{"formula": "tetragonal CrMnRh4Al2", "sg": "P4/mmm, no. 123", "xc": "DFT-r2SCAN", "largest sphere-integrated spin magnetisation [μB]": 3.91}
{"formula": "orthorhombic Ag2V3TeS6", "sg": "Amm2, no. 38", "xc": "DFT-r2SCAN", "largest sphere-integrated spin magnetisation [μB]": 0.73}
{"formula": "tetragonal NaOsCl6", "sg": "P42/m, no. 84", "xc": "r2SCAN+rVV10", "largest sphere-integrated spin magnetisation [μB]": 1.63, "energy difference E_non-AM − EAM between the most stable non-altermagnetic and altermagnetic orders [meV per magnetic atom]": -20}
{"formula": "HfTiMn2Ir2Al2", "sg": "P-4m2", "xc": "DFT-r2SCAN", "largest sphere-integrated spin magnetisation [μB]": 3.68, "energy difference E_non-AM − EAM between the most stable non-altermagnetic and altermagnetic orders [meV per magnetic atom]": -13}
{"formula": "rhombohedral chrome carbide (Cr3C2)", "sg": "R-3c, no. 167", "xc": "DFT-r2SCAN", "largest sphere-integrated spin magnetisation [μB]": 1.76, "energy difference E_non-AM − EAM between the most stable non-altermagnetic and altermagnetic orders [meV per magnetic atom]": -71}
{"formula": "orthorhombic Na2HgGaF8", "sg": "Cmmm, no. 65", "xc": "DFT-r2SCAN", "largest sphere-integrated spin magnetisation [μB]": 0.31}
{"formula": "orthorhombic CaTi2O4", "sg": "Pmmn, no. 59", "xc": "r2SCAN+U", "largest sphere-integrated spin magnetisation [μB]": 0.65, "energy difference E_non-AM − EAM between the most stable non-altermagnetic and altermagnetic orders [meV per magnetic atom]": -8.8}
{"formula": "Ba3Fe2ZrO8", "sg": "P-3m1", "xc": "r2SCAN+U", "largest sphere-integrated spin magnetisation [μB]": 3.63}